orthorhombic Cd1 Ra2 Sb2 (Ibam) | r2SCAN+rVV10 | mean Bader effective charge QB of Ra 1.34 e | mean Bader effective charge QB of Cd 0.15 e | mean Bader effective charge QB of Sb -1.42 e
rhombohedral Bi2 Hg1 Sn1 (R-3m) | r2SCAN+rVV10 | mean Bader effective charge QB of Hg -0.24 e | mean Bader effective charge QB of Sn 0.10 e | mean Bader effective charge QB of Bi 0.07 e